Calculated properties

- NaH₂N (P4̄2₁m), under biaxial strain of -0.5% in the (001) plane: rMGGAC calculated minimum direct band gap 3.472 eV
- Rb2AgTaS4 (Fddd), holes: HSE06 with spin–orbit coupling thermopower at 900 K for a doping level of 1e+18 cm⁻³ 773 μV K⁻¹, thermopower at 900 K for a doping level of 1e+19 cm⁻³ 575 μV K⁻¹, thermopower at 900 K for a doping level of 1e+20 cm⁻³ 377 μV K⁻¹, thermopower at 900 K for a doping level of 1e+21 cm⁻³ 186 μV K⁻¹
- SOCl₂ (P2₁/m), 2 GPa: rVV10 calculated minimum direct band gap 3.058 eV
- Ba2SiO4 (Fddd): PBEsol εs 11